First-principles data

With DFT-r2SCAN, we obtain for MnSeO3 (Pnma) a total spin moment per formula unit of 0.00 μB.